r2SCAN with HSE06 band edges predicts that the Mg_Ba defect in double perovskite barium magnesium tungstate has a (1+/0) thermodynamic transition level above the valence band edge of 0.66 eV and a (1+/0) thermodynamic transition level below the conduction band edge of 3.66 eV.

r2SCAN with HSE06 band edges gives the V_La defect in La2YRhO6 (space group P2_1/c) (remark: further charges may be stable) a (2-/3-) thermodynamic transition level above the valence band edge of 1.26 eV and a (2-/3-) thermodynamic transition level below the conduction band edge of 2.37 eV.

r2SCAN with HSE06 band edges gives the In_Ge defect in Ca3Ge4 (space group P6_3/m) (6h position, fractional coordinates 0.37, 0.06, 0.25) a (0/1-) thermodynamic transition level above the valence band edge of 0.38 eV and a (0/1-) thermodynamic transition level below the conduction band edge of 0.32 eV.

HSE06 gives the Li_i defect in glassy O75W25 (site-to-site average) (remark: this method failed its lab check; a learned potential made the glass; the carrier often lies away from the defect) a (1+/0) thermodynamic transition level above the valence band edge of 3.33 eV and a (1+/0) thermodynamic transition level below the conduction band edge of 0.44 eV.

HSE06 predicts that the Sb_Te defect in paratellurite (tellurium dioxide) has a (1+/0) thermodynamic transition level above the valence band edge of 1.02 eV, a (1+/0) thermodynamic transition level below the conduction band edge of 3.14 eV, a (0/1-) thermodynamic transition level above the valence band edge of 1.05 eV and a (0/1-) thermodynamic transition level below the conduction band edge of 3.11 eV.

r2SCAN+rVV10 with HSE06 band edges gives the V_Ag defect in wurtz-kesterite Ag2CdSnS4 (position 2a, x/a = 0.26, y/b = 0.33, z/c = 0.75) a (0/1-) thermodynamic transition level above the valence band edge of 0.10 eV and a (0/1-) thermodynamic transition level below the conduction band edge of 1.48 eV.

r2SCAN with HSE06 band edges gives the Li_Zn defect in Mg2CdZnO4 (space group I-42m) (remark: further charges may be stable) a (0/1-) thermodynamic transition level above the valence band edge of 1.12 eV and a (0/1-) thermodynamic transition level below the conduction band edge of 1.86 eV.

HSE06 predicts that the F_Se defect in barium triselenide (space group P-42_1m) (Wyckoff 4e, x = 0.19, y = 0.69, z = 0.48) has a (1+/0) thermodynamic transition level above the valence band edge of 0.59 eV, a (1+/0) thermodynamic transition level below the conduction band edge of 1.32 eV, a (0/1-) thermodynamic transition level above the valence band edge of 0.68 eV and a (0/1-) thermodynamic transition level below the conduction band edge of 1.23 eV.

r2SCAN with HSE06 band edges gives the N_O defect in zirconium pyrophosphate (space group Pnnm) (2c site (0, 0.5, 0)) (remark: The perfect crystal gains by a distortion that a defect or a carrier set off in another calculation, so it is probably unstable at 0 K, and these numbers are for the undistorted form) a (1+/0) thermodynamic transition level above the valence band edge of 1.08 eV, a (1+/0) thermodynamic transition level below the conduction band edge of 4.99 eV, a (0/1-) thermodynamic transition level above the valence band edge of 2.21 eV and a (0/1-) thermodynamic transition level below the conduction band edge of 3.86 eV.

r2SCAN gives the H_i-V_O complex in theta-alumina (remark: the atom fills the vacancy) a (3+/1+) thermodynamic transition level above the valence band edge of 0.94 eV and a (1+/1-) thermodynamic transition level above the valence band edge of 4.61 eV.

HSE06 gives the V_S defect in gallium(II) sulfide (space group R-3m) a (0/1-) thermodynamic transition level above the valence band edge of 1.62 eV, a (0/1-) thermodynamic transition level below the conduction band edge of 0.79 eV, a (1-/2-) thermodynamic transition level above the valence band edge of 1.80 eV and a (1-/2-) thermodynamic transition level below the conduction band edge of 0.62 eV.

HSE06 gives the N_O defect in yttrium oxyfluoride (space group P2_1/c) a (3+/2+) thermodynamic transition level above the valence band edge of 0.90 eV, a (3+/2+) thermodynamic transition level below the conduction band edge of 5.76 eV, a (2+/0) thermodynamic transition level above the valence band edge of 1.93 eV, a (2+/0) thermodynamic transition level below the conduction band edge of 4.73 eV, a (0/1-) thermodynamic transition level above the valence band edge of 2.48 eV and a (0/1-) thermodynamic transition level below the conduction band edge of 4.18 eV.

HSE06 gives the In_Al defect in glassy Al18.18O63.64Zr18.18 (site-to-site average) (remark: this method failed its lab check; a learned potential made the glass; the carrier often lies away from the defect) a (1+/0) thermodynamic transition level above the valence band edge of 0.81 eV and a (1+/0) thermodynamic transition level below the conduction band edge of 4.46 eV.

DD-RSH-CAM gives O vacancy in Y2OS2 (space group P21/c) (remark: further charges may be stable) a (2+/1+) thermodynamic transition level above the valence band edge of 2.10 eV, a (2+/1+) thermodynamic transition level below the conduction band edge of 1.95 eV, a (1+/0) thermodynamic transition level above the valence band edge of 2.90 eV and a (1+/0) thermodynamic transition level below the conduction band edge of 1.14 eV.

HSE06 predicts that the N_Se defect in β-tin selenide (remark: By its imaginary polar vibration the perfect crystal would distort at 0 K, and these numbers are for the undistorted form) has a (0/1-) thermodynamic transition level above the valence band edge of 0.00 eV and a (0/1-) thermodynamic transition level below the conduction band edge of 0.48 eV.

r2SCAN with HSE06 band edges predicts that the Pd_Li defect in Li2PdO2 (space group Immm) has a (1+/0) thermodynamic transition level above the valence band edge of 1.38 eV, a (1+/0) thermodynamic transition level below the conduction band edge of 1.82 eV, a (0/1-) thermodynamic transition level above the valence band edge of 2.23 eV and a (0/1-) thermodynamic transition level below the conduction band edge of 0.97 eV.